Calculated properties

BaSb3 [P21/c], at 6 GPa by r2SCAN meta-GGA → atomic volume 29.9 Å^3/atom
Ga2SrI6 [#146] by r2SCAN+rVV10 shifted to the HSE06 gap → direct absorption edge (α = 1 μm⁻¹) 3.51 eV, calculated blueshift of the absorption onset from the bandgap 0.11 eV, direct absorption edge (α = 10 μm⁻¹) 3.53 eV, 589 nm absorption coefficient due to k-conserving transitions 0.00 per μm, ideal solar cell efficiency for a 0.5 μm thick absorber with direct absorption only 1.2 %
KBrO2F2 [Cmcm] by r2SCAN shifted to the HSE06 gap → long-wavelength refractive index 1.56, ε_inf 2.44, n at 589 nm 1.58, double refraction at long wavelengths 0.178, birefringence (λ = 589 nm) 0.191, νd 35
Fm-3m TiN(100) on P42/mnm Ti2N(110) by r2SCAN+rVV10 → ideal work of separation 3.44 J/m², minimum interfacial distance 1.95 Å, ΔΦ (film relative to the substrate) -0.550 eV
Ag6Ba2As5 [#139], (101) surface plane, 8.9 Å film by DFT (PBEsol) → mean NN distance 2.695 Å, geometric slab thickness excluding atomic radii 8.548 Å, shortest interatomic distance 2.482 Å
Yb2CoS2O14Te2 [#2] by r2SCAN+U → effective density of states in the valence band at 300 K 3.9e+20 per cm³, separation of the two highest valence bands in the VBM spin channel 0.16 eV, absolute VBM↑–VBM↓ separation 0.10 eV
ZnAgSr2F8 [#2] by r2SCAN meta-GGA → [1−10]-direction electron mass 7.9 m_0
Ti6N5 [#12] by r2SCAN meta-GGA → interband part of Im ε(ω) at a photon energy of 0.5 eV 78, interband part of Im ε(ω) at a photon energy of 0.75 eV 60, interband part of Im ε(ω) at a photon energy of 1 eV 55, interband part of Im ε(ω) at a photon energy of 1.25 eV 52, interband part of Im ε(ω) at a photon energy of 1.5 eV 38, interband part of Im ε(ω) at a photon energy of 2 eV 19
Mg19SiN10S2 [#194] by r2SCAN meta-GGA → total magnetic moment per atom 0.00 μB/atom
Mn5Si3-type Y5Si3, neutral V_Y defect, site 4d at 1/3 2/3 0, Y-rich by r2SCAN meta-GGA → formation energy E_f 2.30 eV
LaAuIn3 [I4mm] by r2SCAN meta-GGA → near-Fermi-level density of states (DOS, window half-width ≈ 0.4 eV) 0.304 states/eV per atom
IrNi4La2Sb3 [#115] by r2SCAN meta-GGA → calculated band-gap energy 0.00 eV
Mo (110)/ZrSiO4 (110) Schottky contact by r2SCAN+rVV10 with HSE06 band edges (remark: this method failed a lab check: a barrier's change between two metals on one substrate) → n-type Schottky barrier height 1.82 eV, p-type Schottky barrier height 4.67 eV
ordered BeZn1.5Cd0.5SeTe2 [#5] by DFT (PBEsol) → atomic volume 24.9 Å^3/atom
LaBi2 [C2/m] by r2SCAN+rVV10 → formation energy per atom -0.89 eV per atom
Cd2Pb2As3P [C2], (110) surface by r2SCAN+rVV10 → surface energy 0.57 J/m²
CuP4S3I [#64] by r2SCAN+rVV10 → density of states effective mass for electrons 2.8 m_0, CB effective density of states at 300 K 1.2e+20 per cm³, E_CB2 − E_CB1 0.23 eV, effective hole mass 1.8 m_0, hole density-of-states effective mass 1.8 m_0, effective density of states in the valence band at 300 K 6.2e+19 per cm³
KB3H8 [P21/m] by r2SCAN meta-GGA → stiffness coefficient c46 -1.5 GPa
CrSc3Na4O8 [#166] by r2SCAN+U → shortest Cr–O distance 2.06 Å, shortest Sc–O distance 2.11 Å, shortest Na–O distance 2.39 Å
CaF2 [#225] by HSE06 hybrid DFT → calculated band-gap energy 9.35 eV; vs observed: band gap = 12.2 eV (fluorite, low temperature)
C10H14Cd2Cl4CuN4O8 [#2] by r2SCAN+rVV10 → shortest O–H distance 0.97 Å, shortest C–H distance 1.08 Å, shortest C–O distance 1.23 Å, shortest C–N distance 1.33 Å, shortest Cu–N distance 1.96 Å, shortest H–Cl distance 2.19 Å
AlRhTi2 [#139] by r2SCAN meta-GGA → average Bader charge of Ti 0.69 e, average Bader charge of Rh -2.00 e, average Bader charge of Al 0.63 e
PdCoY2O6 [#14] by r2SCAN+U → electron effective mass 3.90 m_0
ScMgS2 [#166] by HSE06 hybrid DFT → lowest optical-branch frequency at the BZ center (negative for an imaginary mode) 204.0 cm^-1